formula & space group & observed & functional & remark & result \\
\hline
Y3ScSb4 & Cmmm & - & r²SCAN+rVV10 & - & energy above the convex hull 14 meV per atom; E_coh per atom 4.88 eV atom⁻¹; density of states at the Fermi energy 0.13 per eV per atom; bare Sommerfeld coefficient 2.40 mJ/(mol K²); calculated density 5.82 g/cm^3; spin-orbit-corrected formation energy per atom -1.324 eV atom⁻¹ \\
amorphous Si28Sb14Ge12Se46 & - & - & r²SCAN+rVV10 & a learned potential made the glass & lattice vibrational entropy at 300 K 4.26 k_B per atom; zero point energy EZP 36.1 meV per atom \\
amorphous Ge30P10Te43Se17 & - & - & r²SCAN+rVV10 & a learned potential made the glass & lattice vibrational entropy at 300 K 5.16 k_B per atom; zero point energy EZP 25.3 meV per atom \\
Hf6Al7 & R-3m & - & a learned potential, harmonic, on a structure that the potential relaxed and DFT didn't & - & ω_upper/ω_lower of the lowest phonon gap (MLIP, 1 if none) 1.31; MLIP zero-point energy E_ZPE 37.2 meV per atom; vibrational entropy at 298 K by a learned potential 391 J/(mol K) \\
PbBiOF3 & P4/nmm & - & r²SCAN, harmonic & - & ratio of the frequencies just above and just below the lowest phonon gap in r2SCAN (1 for a gapless spectrum) 1; E_ZPE (r2SCAN) 33.4 meV per atom; vibrational contribution to the entropy at 298 K using the r²SCAN functional 207.6 J/(mol K) \\
Rh2NbGa & I4/mmm & - & r2SCAN meta-GGA & - & energy above the convex hull 0.0 meV per atom; E_coh per atom 5.73 eV atom⁻¹; density of states at the Fermi energy 0.35 per eV per atom; bare Sommerfeld coefficient 3.28 mJ/(mol K²); calculated density 10.4 g/cm^3 \\
Mg5Ag5Zn2 & R-3m & - & r2SCAN meta-GGA & - & energy above the convex hull 59 meV per atom; E_coh per atom 2.29 eV atom⁻¹; density of states at the Fermi energy 0.29 per eV per atom; bare Sommerfeld coefficient 8.0 mJ/(mol K²); calculated density 6.05 g/cm^3 \\
Sc2Ti4O9 & Cc & - & r²SCAN+U & - & heat capacity Cv at 50 K 20 J/(mol K); heat capacity Cv at 100 K 88 J/(mol K); heat capacity Cv at 200 K 219 J/(mol K); heat capacity Cv at 298 K 285 J/(mol K); heat capacity Cv at 600 K 348 J/(mol K); heat capacity Cv at 1000 K 364 J/(mol K) \\
hexagonal tungsten carbide (WC) & P-6m2 & heat capacity 35.2 J/(mol K) (hexagonal, 293 K) & r²SCAN, harmonic, at constant volume & - & harmonic heat capacity CV at 298 K (r2SCAN) 34.8 J/(mol K) \\
ordered Bi2Te1.5Se1.5 & R3m & - & r²SCAN+rVV10 & - & heat capacity Cv at 50 K 72.0 J/(mol K); heat capacity Cv at 100 K 106.0 J/(mol K); heat capacity Cv at 200 K 119.5 J/(mol K); heat capacity Cv at 298 K 122.5 J/(mol K); heat capacity Cv at 600 K 124.0 J/(mol K); heat capacity Cv at 1000 K 124.5 J/(mol K) \\
Nb2VMn3 & P63/mmc & - & r2SCAN meta-GGA & - & E_coh per atom 4.62 eV atom⁻¹; density of states at the Fermi energy 0.79 per eV per atom; bare Sommerfeld coefficient 11.16 mJ/(mol K²); calculated density 7.63 g/cm^3 \\
AgCuHgGeTe4 & I-4 & - & r²SCAN+rVV10 & - & energy above the convex hull 8 meV per atom; E_coh per atom 2.87 eV atom⁻¹; density of states at the Fermi energy 0.03 per eV per atom; bare Sommerfeld coefficient 0.64 mJ/(mol K²); calculated density 6.64 g/cm^3; spin-orbit-corrected formation energy per atom -0.105 eV atom⁻¹ \\